Formula  Symmetry  Method  Result
CsPO2H2  No. 62  GGA-PBEsol  cell volume (24 atoms) 441.7 Å³; volume per atom 18.40 Å³
MgHgZnTe3  P3m1  PBE+D3  volume of the conventional unit cell (Z = 1) 196.6 Å³
Ga2Fe2S5  No. 164  r²SCAN+rVV10  unit cell volume 170.1 Å³; number of atoms in the cell 9; volume per atom 18.90 Å³
Sn2CuAg2  No. 139  GGA-PBEsol  cell volume V (Z = 2) 192.2 Å³
Hf3W5Si2H10  P4mm  r²SCAN  unit cell volume 191.2 Å³; number of formula units Z 1
LiNbO3-type magnesium metatitanate  No. 161  rSCAN  cell volume (hexagonal axes) 303.9 Å³; number of atoms in the cell 30
YCsTe3O8  No. 148  r²SCANh  unit cell volume (hexagonal axes, 78 atoms) 1349 Å³
CaUSn6  Fm-3m  GGA-PBE  unit cell volume (32 atoms) 825.9 Å³
SrKAs  No. 129  HSE  cell volume V (Z = 2) 230.1 Å³; volume per atom 38.35 Å³
CdBi2O4  No. 14  r²SCAN+rVV10  cell volume 461.7 Å³; number of atoms in the cell 28
hafnium disilicide  No. 11  PET-OMAD-S (machine-learned potential)  unit cell volume (Z = 2) 95.45 Å³; volume per atom 15.91 Å³
WMoS2Se2  Cm  SevenNet-l3i5+D3(BJ) (machine-learned potential)  unit cell volume 222.8 Å³; number of atoms in the cell 12
Zn2IrNi9  No. 123  r²SCAN  cell volume 134.5 Å³; number of formula units Z 1
strontium orthogermanate  No. 139  GGA-PBEsol  cell volume V (14 atoms) 179.7 Å³
TiSi3C4  No. 8  r²SCAN+D3(BJ)-ATM  unit cell volume (Z = 2) 175.0 Å³
RhAgBaCl6  No. 149  r²SCAN+rVV10  unit cell volume 245.2 Å³; number of formula units Z 1; volume per atom 27.25 Å³